Rb₂ThSnTe₄ (P2/m, No. 10)
functional: r²SCAN+rVV10
shortest Th–Te bond length: 3.11 Å
shortest Sn–Te bond length: 3.20 Å
shortest Rb–Te bond length: 3.61 Å

Ti₃Cu₂O (P4₁32, No. 213)
functional: r²SCAN
average Bader charge of Ti: 1.18 e
average Bader charge of Cu: -1.03 e
average Bader charge of O: -1.48 e

V₂CoRh₆ (Fmmm, No. 69)
functional: r²SCAN
elastic stiffness constant C44: 122 GPa
elastic stiffness constant C55: 187 GPa
elastic stiffness constant C66: 141 GPa

Cu₂GaAlS₄ (I4̄, No. 82)
functional: r²SCAN+SOC
intrinsic σ/τ along the a axis at 900 K: 0.00017 ×10¹⁸ per Ω m s
intrinsic c-axis conductivity per unit relaxation time (σ_c/τ) at T = 900 K: 0.00017 ×10¹⁸ per Ω m s

CoGeMoSe6 (P63mc)
functional: r²SCAN+rVV10
V/N: 20.8 Å³/atom

P3-NaVS₂
functional: DFT-LDA
remark: not the ground state
N(E) within ~0.2 eV of E_F: 1.099 states/eV per atom
mean magnitude of the group velocity on the Fermi surface: 0.932 10⁵ m/s
spin polarisation of the electronic states near the Fermi level: 86.73 %
largest on-site spin moment: 1.694 μ_B

Rb₂C₆O₄Br₂·2H₂O (P2₁/c, No. 14), hole-type charge carriers
functional: r²SCAN+SOC
remark: The undoped crystal's own electrons and holes change the coefficient by 10 μV/K or more up to 10¹⁸ per cm³ at 900 K, and the second set's often at heavier doping and lower temperature too. Those values hang on the gap, and on giving electrons and holes the same relaxation time. r2SCAN usually makes a gap too narrow. HSE06 gives these bands a gap of 2.29 eV
(S²σ/τ)_max at T = 300 K: 15 ×10¹⁰ W/(m K² s)
(S²σ/τ)_max at T = 600 K: 14 ×10¹⁰ W/(m K² s)
(S²σ/τ)_max at T = 900 K: 11 ×10¹⁰ W/(m K² s)

PrFe₄B₄(100) surface (P4₂/n, No. 86)
functional: r²SCAN
E_surf: 2.01 J/m2

La₄FeGa₃O₁₂ (P1̄, No. 2)
functional: r²SCAN+U
u_rms(La) along a at 298 K: 0.069 Å
square root of the b-axis mean-square displacement of La at 298 K: 0.074 Å
La c-axis RMS displacement at 298 K: 0.070 Å
u_rms(Fe) along a at 298 K: 0.060 Å
square root of the b-axis mean-square displacement of Fe at 298 K: 0.061 Å
Fe c-axis RMS displacement at 298 K: 0.061 Å

Zr₂CN (R3̄m, No. 166)
functional: PBEsol with the coupling to phonons
γ: 3.46 mJ/(mol K²)

Zr₃Rh₂IrAl₃ (P6̄2m, No. 189)
functional: r²SCAN
interband contribution to ε_2 at 3 eV: 17
interband contribution to ε_2 at 5 eV: 9.3

Rb₂Bi₂(SeO₃)₃F₂ (Cm, No. 8), O antisite on the F site, in the growth regime where the defect forms most readily
functional: r²SCAN with HSE06 band edges
remark: further charges may be stable
E_form (E_F at midgap): -0.06 eV

C₂H₄P₄ (Cc, No. 9), at 1.5 gigapascals
functional: rVV10
directionally averaged hole effective mass (harmonic mean): 0.683 m0

Sr3HfGe2O9 (P-3m1)
functional: r²SCAN
ρ_calc: 6.80 g/cm³
E_compound − E_competing phases: 36 meV atom⁻¹
cohesion energy: 5.87 eV per atom

CaBi₂Nb₂O₉ (Cmc2₁, No. 36)
functional: r²SCAN
self-trapped hole level depth: 1.23 eV
STH binding energy: 0.45 eV

K₃AlO₃ (C2/m, No. 12)
functional: r²SCAN
ρ_calc: 2.66 g/cm³
E_compound − E_competing phases: -20 meV atom⁻¹
cohesion energy: 4.27 eV per atom